Crystal & Space group & Theory & Remark & Result \\
\hline
Tl$_{2}$PbI$_{4}$ & No. 12 & PBEsol & doubtful & hole effective mass (harmonic mean over directions) 0.937 m_e \\
Na2Pd2USe4 & C2/m & r²SCAN & - & density of states at the Fermi level with spin-orbit coupling 0.31 per eV per atom \\
SiS2-type BeCl$_{2}$ & - & optB86b-vdW & - & calculated minimum vertical gap between the valence and conduction bands 6.65 eV \\
Fr$_{2}$TeO$_{2}$F$_{4}$ & No. 12 & r²SCAN & - & 46 component of the elastic stiffness tensor in Voigt notation 5.2 GPa \\
Zr4Ti2Ga3C3 & C2/c & r²SCAN & - & mean atomic volume 15.7 Å³ per atom \\
R-3 CaSnO3(10-14) on P-4m2 AlGaAs2(112) [zincblende (110)] & - & r2SCAN+rVV10 & - & work of separation 1.56 J/m^2; shortest nearest-neighbor distance across the interface 1.80 Å; dipole potential step across the interface -0.70 eV \\
Ba2CdAl2O6 & C2/m & HISS & - & calculated smallest direct gap 4.551 eV \\
GaAs$_{0.375}$P$_{0.625}$/Cd$_{0.5}$Mg$_{0.5}$S grown on GaAs(110) & - & HSE06 + SOC & this method failed a lab check: barrier for electrons & ΔE$_{c}$ (Cd$_{0.5}$Mg$_{0.5}$S relative to GaAs$_{0.375}$P$_{0.625}$) -0.287 eV \\